Calculated properties

orthorhombic PbGa₂S₄ [Fddd]
functional: DFT-r2SCAN
hole effective mass along the c axis: 0.59 m0
effective hole mass parallel to b: 1.4 m0
hole effective mass along the a axis: 2.4 m0

rhombohedral Na₂InPuBr₆ [R3]
functional: r2SCAN+U
indium electric field gradient (Vzz): 1.71 ×10²¹ V/m²
asymmetry parameter η of the In EFG tensor: 0.17
abs(CQ) for In: 31.9 MHz
highest ν_NQR(In): 5.30 MHz

monoclinic PdGeSeS₂ [C2/m]
functional: r2SCAN + SOC
remark: The undoped crystal's own electrons and holes change the coefficient by 10 μV/K or more up to 10¹⁸ per cm³ at 900 K, and the second set's often at heavier doping and lower temperature too. Those values hang on the gap, and on giving electrons and holes the same relaxation time. r2SCAN usually makes a gap too narrow
intrinsic carrier concentration ni at T = 600 K: 5.3e+14 cm^-3
intrinsic carrier concentration ni at T = 900 K: 7.6e+16 cm^-3

AgCr2S4 [Fd-3m], (111) surface, ending in Cr over Ag
functional: DFT-r2SCAN
WF: 3.6 eV

triclinic WTe₃O₁₂ [P-1], temperature: 300, grain: 20, mass of: O, mass: 64.0
functional: Boltzmann equation in the hybrid HSE06, with O's mass set to 64
proportion of lattice thermal conductivity due to interband phonon tunnelling at 300 K (Boltzmann transport, HSE06, modified mass for one element): 4.04 %
four-phonon scattering fraction for heat-carrying phonons at 300 K (BTE, HSE06, one element's mass changed): 4.1 %
MFP above which phonons carry half of the heat at 300 K (HSE06 Boltzmann transport, mass of one element altered): 34.0 nm
lattice thermal conductivity along the a axis at 300 K from the Boltzmann transport equation using HSE06, with the mass of one element altered: 13.48 W/(m·K)
lattice thermal conductivity along the b axis at 300 K from the Boltzmann transport equation in HSE06 with the atomic mass of one element changed: 16.09 W/(m·K)
c-axis κL at 300 K (HSE06, phonon BTE, one element's mass modified): 13.07 W/(m·K)

triclinic PtSi₃P₂ [P1], electron self-trapping
functional: DFT-r2SCAN
remark: no self-trapped carrier was found
polaron stabilization energy: 0.00 eV

monoclinic GaNbO₄ [C2/m], electron carriers
functional: r2SCAN + SOC
thermopower S with 1e+18 carriers/cm³ at 900 K: -786 μV/K
thermopower S with 1e+19 carriers/cm³ at 900 K: -588 μV/K
thermopower S with 1e+20 carriers/cm³ at 900 K: -390 μV/K
thermopower S with 1e+21 carriers/cm³ at 900 K: -197 μV/K

orthorhombic CaNiGe₂ [Immm]
functional: DFT-r2SCAN
Drude plasma energy ħΩ_p: 3.40 eV
rms electron group velocity at EF: 4.84 ×10⁵ m/s
ρ0λ product: 22.9 ×10⁻¹⁶ Ω m²
ωp,min: 2.04 eV
maximum plasma energy ħω_p: 4.72 eV
product of bulk resistivity and mean free path (ρ0λ) along the optimal axis: 12.3 ×10⁻¹⁶ Ω m²